## rhombohedral Ti2V2W3 (#166)
r²SCAN results
nearest neighbours (Ti–V): 2.65 Å
nearest neighbours (W–W): 2.68 Å
nearest neighbours (V–W): 2.70 Å

## Ti5VC3 (Cmmm)
r²SCAN results
nearest neighbours (V–C): 2.04 Å
nearest neighbours (Ti–C): 2.09 Å

## monoclinic Li2MnPtO6 (#5)
r²SCAN results
nearest neighbours (Mn–O): 1.87 Å
nearest neighbours (Pt–O): 1.95 Å
nearest neighbours (Li–O): 2.05 Å

## tetragonal NbPd12Al3 (#123)
r²SCAN results
nearest neighbours (Pd–Al): 2.67 Å
nearest neighbours (Pd–Pd): 2.74 Å
nearest neighbours (Nb–Pd): 2.75 Å

## tetragonal YbMnIrGe2 (#119)
r²SCAN results
nearest neighbours (Ir–Ge): 2.48 Å
nearest neighbours (Mn–Ge): 2.48 Å
nearest neighbours (Yb–Ge): 3.10 Å

## monoclinic Ba2CeAg2Se5 (#12)
r2SCAN+rVV10 results
nearest neighbours (Ag–Se): 2.61 Å
nearest neighbours (Ce–Se): 2.84 Å
nearest neighbours (Ba–Se): 3.22 Å

## rhombohedral Sn3Se4 (#166)
r2SCAN+rVV10 results
nearest neighbours (Sn–Se): 2.75 Å

## orthorhombic CsPuTaO6 (#74)
r²SCAN results
nearest neighbours (Ta–O): 1.95 Å
nearest neighbours (Pu–O): 2.04 Å
nearest neighbours (Cs–O): 3.30 Å

## C11H15Cl2NO2 (P21)
r2SCAN+rVV10 results
nearest neighbours (H–O): 1.00 Å
nearest neighbours (H–N): 1.02 Å
nearest neighbours (C–H): 1.08 Å
nearest neighbours (C–O): 1.22 Å
nearest neighbours (C–C): 1.39 Å
nearest neighbours (C–Cl): 1.74 Å

## monoclinic Y6NS5 (#12)
r²SCAN results
nearest neighbours (Y–N): 2.49 Å
nearest neighbours (Y–S): 2.71 Å

## monoclinic C18H16N2S3 (#15)
r2SCAN+rVV10 results
nearest neighbours (C–H): 1.08 Å
nearest neighbours (C–N): 1.30 Å
nearest neighbours (C–C): 1.39 Å
nearest neighbours (C–S): 1.73 Å

## hexagonal LaYGa6 (#187)
r²SCAN results
nearest neighbours (Ga–Ga): 2.69 Å
nearest neighbours (Y–Ga): 3.10 Å
nearest neighbours (La–Ga): 3.14 Å

## monoclinic AgMn3I8 (#12)
r2SCAN+U+rVV10 results
nearest neighbours (Mn–I): 2.90 Å
nearest neighbours (Ag–I): 2.93 Å

## orthorhombic NaCd2F5 (#63)
r²SCAN results
nearest neighbours (Cd–F): 2.17 Å
nearest neighbours (Na–F): 2.20 Å

## hexagonal Ti2Ni12P7 (#174)
r²SCAN results
nearest neighbours (Ni–P): 2.14 Å
nearest neighbours (Ti–P): 2.69 Å

## monoclinic C12H8CuN2O4 (#9)
r2SCAN+rVV10 results
nearest neighbours (H–C): 1.08 Å
nearest neighbours (C–O): 1.23 Å
nearest neighbours (N–C): 1.34 Å
nearest neighbours (C–C): 1.38 Å
nearest neighbours (Cu–O): 1.97 Å

## tetragonal dysprosium chromate(V) (DyCrO4) (#98)
r2SCAN+U results
nearest neighbours (Cr–O): 1.69 Å
nearest neighbours (Dy–O): 2.30 Å

## monoclinic Ta2WS6 (#12)
r2SCAN+rVV10 results
nearest neighbours (Ta–S): 2.37 Å
nearest neighbours (W–S): 2.46 Å

## CaHAsO4·H2O (Pbcn)
r2SCAN+rVV10 results
nearest neighbours (H–O): 0.97 Å
nearest neighbours (As–O): 1.66 Å
nearest neighbours (Ca–O): 2.34 Å

## monoclinic CuMgPuSe3 (#11)
r²SCAN results
nearest neighbours (Cu–Se): 2.46 Å
nearest neighbours (Mg–Se): 2.69 Å
nearest neighbours (Pu–Se): 2.95 Å

## rhombohedral Sc4Zn3Si (#166)
r²SCAN results
nearest neighbours (Sc–Zn): 2.78 Å
nearest neighbours (Sc–Si): 2.82 Å

## trigonal AgAsSeO6 (#149)
r²SCAN results
nearest neighbours (Se–O): 1.81 Å
nearest neighbours (As–O): 1.84 Å
nearest neighbours (Ag–O): 2.46 Å

## quadruple perovskite BiCu3Cr4O12 (#204)
r2SCAN+U results
nearest neighbours (Cu–O): 1.87 Å
nearest neighbours (Cr–O): 1.96 Å
nearest neighbours (Bi–O): 2.59 Å

## Ag7NbS6 (P1)
r²SCAN results
nearest neighbours (Nb–S): 2.28 Å
nearest neighbours (Ag–S): 2.48 Å

## CaGd2Cu2Al7 (R-3m)
r²SCAN results
nearest neighbours (Cu–Al): 2.53 Å
nearest neighbours (Al–Al): 2.72 Å
nearest neighbours (Ca–Cu): 3.19 Å
nearest neighbours (Gd–Al): 3.22 Å

## orthorhombic NiBrCl (#31)
r2SCAN+U+rVV10 results
nearest neighbours (Ni–Cl): 2.40 Å
nearest neighbours (Ni–Br): 2.54 Å

## TiMoGe (Pmmn)
r²SCAN results
nearest neighbours (Ti–Ge): 2.59 Å
nearest neighbours (Mo–Ge): 2.64 Å

## C13H8Br2INO (P-1)
r2SCAN+rVV10 results
nearest neighbours (H–O): 1.02 Å
nearest neighbours (C–H): 1.08 Å
nearest neighbours (C–N): 1.29 Å
nearest neighbours (C–O): 1.33 Å
nearest neighbours (C–C): 1.38 Å
nearest neighbours (C–Br): 1.89 Å

## tetragonal ScMnCoGe2 (#119)
r²SCAN results
nearest neighbours (Co–Ge): 2.40 Å
nearest neighbours (Mn–Ge): 2.40 Å
nearest neighbours (Sc–Ge): 2.95 Å

## tetragonal Zr6Pb2O (#128)
r²SCAN results
nearest neighbours (Zr–O): 2.25 Å
nearest neighbours (Zr–Pb): 3.08 Å

## monoclinic CaLaMnTiO6 (#7)
r2SCAN+U results
nearest neighbours (Mn–O): 1.89 Å
nearest neighbours (Ti–O): 1.94 Å
nearest neighbours (Ca–O): 2.38 Å
nearest neighbours (La–O): 2.40 Å

## monoclinic Cu2(HF)2(HF2)F2 (#15)
r2SCAN+U results
nearest neighbours (H–F): 1.05 Å
nearest neighbours (Cu–F): 2.01 Å